Computed values

| formula | space group | method | elastic stiffness constant C12 [GPa] | elastic stiffness constant C13 [GPa] | elastic stiffness constant C33 [GPa] | elastic stiffness constant C44 [GPa] | largest local magnetic moment (spin contribution) [μB] | Voigt-Reuss-Hill Poisson ratio ν_VRH |
|---|---|---|---|---|---|---|---|---|
| RbS2V | R-3m | DFT (PBEsol) | 54.26 | 37.34 | 113.8 | 37.83 | 1.867 | 0.355 |